First-principles data

At the PBEsol+DMFT level, Ta6FeSb2 in P-62m shows a largest long-lived d-shell local moment in the paramagnetic state of 0.134 μ_B, a largest instantaneous d-shell magnetic moment of 1.735 μ_B and an effective mass enhancement of 1.051.
According to r2SCAN shifted to the HSE06 gap, Na4HfO4 in P-1 has a refractive index at 589 nm in a direction 40° from the a axis of 1.66, a refractive index at 589 nm in a direction 26° from the b axis of 1.67 and a refractive index at 13° from [001] at a wavelength of 589 nm of 1.68.